First-principles data

MnCd7Ag16Si8O32 [P1] by DFT-r2SCAN (remark: the magnetic order is undecided) -> largest local moment 3.95 μ_B, volume magnetization μ_0M 0.07 T, energy of the lowest non-ferromagnetic order relative to the ferromagnetic state 0.0 meV per magnetic atom
AlPSeS3 [P1] by DFT-r2SCAN -> isochoric specific heat capacity (298 K) 0.542 kJ/(kg K)
TbCsP4O12(10-1) slab [P2_1], top layer half a layer of O, then 2 O, half a layer of O and TbP, from the bulk band edges by DFT-HSE06 (remark: 4f levels left out) -> valence band maximum below the vacuum level 9.3 eV
ScCuOSe [P4/nmm] by DFT-r2SCAN -> C11 203 GPa, C12 64.2 GPa, C13 59.5 GPa, C33 145 GPa, C44 17.3 GPa, C66 58.1 GPa
C13H18O6 [C2] by r2SCAN+rVV10 -> avg. Bader charge (C) 0.46 e, avg. Bader charge (H) 0.06 e, avg. Bader charge (O) -1.17 e
Co6TaHf5 [Immm] by DFT-r2SCAN -> density of states at the Fermi energy including spin-orbit interaction 0.51 per eV per atom, cohesive energy including spin-orbit coupling 5.82 eV per atom
Mo2OCl8 [C2/m] by DFT-HSE06 -> theoretical lowest direct bandgap 1.10 eV
Ca2MgAs2 [Cmc21] by r2SCAN+rVV10 and r2SCAN -> average LO phonon energy 30 meV
SnAl4O7(110) slab [Pmn2_1], top layer Al, then O by DFT-r2SCAN -> specific surface energy 1.2 J/m²
InCoMg [P4_2/mmc] by DFT-r2SCAN -> net magnetic moment μ 0.0 μB per atom
TiNi14Cu [P4/mmm] by DFT-r2SCAN -> net magnetic moment μ 0.5 μB per atom
BiZnBaH [P3m1] by DD-RSH-CAM -> theoretical direct band gap 0.998 eV
RuCoO4 [Pnc2] by r2SCAN+U -> formation energy from the elements -1.1 eV per atom
Fe2WB4 [Immm] by DFT-r2SCAN -> CIE 1976 lightness 78, redness (a*) 0.00, CIELAB b* (+ yellow, − blue) 3, C* 3
orthorhombic VGdO3 by r2SCAN+U -> volume magnetization μ_0M 1.01 T
AlGa2N3 [Imm2], N_Al by r2SCAN with HSE06 band edges -> number of unpaired electrons (q = +2) 0.00, number of unpaired electrons (q = +1) 1, number of unpaired electrons (q = 0) 0.00, number of unpaired electrons (q = -1) 1